Computed values

orthorhombic Ba3Al2Si3 (space group Cmcm) by r²SCAN => solar-weighted absorptance of an optically thick sample 53 %, T_vis of a 10 nm film 24 %, spectral width of the indefinite-permittivity range 0.00 eV, mean imaginary dielectric constant ε₂ due to interband transitions at wavelengths of 800 to 2500 nm 13
Na2AgYBr6 (space group R3) by r2SCAN+rVV10 => effective mass of electrons in the (001) plane 0.98 m_0, electron effective mass along [001] 0.96 m_0
cubic ZrFeCoGa (space group F-43m) by r²SCAN => magnetic moment 0.00 Bohr magnetons per atom
tetragonal Ba3TiS5 (space group I4/mcm), Vac_{Ba}, lattice site 8h, frac. coords 0.16 0.66 0, in the growth limit where the defect forms most readily by r2SCAN+rVV10 with HSE06 band edges (remark: further charges may be stable) => charge-state +2 formation energy (EF at the VB maximum) 0.28 eV, charge-state +1 formation energy (EF at the VB maximum) 1.01 eV, charge-state 0 formation energy (EF at the VB maximum) 1.61 eV, charge-state -1 formation energy (EF at the VB maximum) 2.30 eV, charge-state -2 formation energy (EF at the VB maximum) 3.06 eV
Ruddlesden-Popper Ba2ZrS4(001)/cubic C(110), lattice match 2 by r2SCAN+rVV10 => shortest interatomic distance across the interface 1.87 Å
Tb5Si3B (space group P63/mcm), (0001) surface, ending in Tb3Si3 over Tb2B by r²SCAN => workfunction 3.67 eV
monoclinic Ba2LaYS4 (space group P2/m) by r2SCAN+rVV10 => cell volume per atom 27.0 A^3/atom
orthorhombic Ba2Ir3AgSn4 (space group C222), Bi_{Sn} (site 1 of 3), sublattice concentration 1/12 by HSE06 => substitutional energy 0.35 eV